Computed values

NbTi2VO8 (Cm) / PBEsol / unit cell volume (Z = 2): 292.2 Å³